First-principles data

Compound, Space group, Functional, Result, lab value
YMg14Zr, P-6m2, DFT (r2SCAN), n(Y 4d) per atom summed over filled states 3.1; DOS-weighted average of E − E_F over occupied Y 4d states -1.25 eV; n(Zr 4d) per atom summed over filled states 3.9; DOS-weighted average of E − E_F over occupied Zr 4d states -1.11 eV, -
AlB2-type lutetium diboride, -, DFT (r2SCAN), unit-cell parameter a 3.236 Å; c-axis length 3.703 Å, "a = 3.246, c = 3.704 Å (hexagonal)"